Crystal, Space group, Case, Method, one-dimensional root mean square displacement of gold atoms at 298 K (PBEsol) [Å]
TaAu₂, "I4/mmm, no. 139", element: Au, "PBEsol, harmonic", 0.072